DFT results

| crystal | symmetry | method | result |
|---|---|---|---|
| strontium zirconium oxide (SrZrO₃) | C2/m, no. 12 | r²SCAN shifted to the HSE06 gap | RI at 589 nm (along b) 1.92; n(589 nm) at 37° from c 1.92; index of refraction at 30° to the a-axis for a wavelength of 589 nm 1.97 |
| MnGeN2 | P63/mmc | PBEsol+SOC | magnetic moment per atom 0.6 μ_B/atom |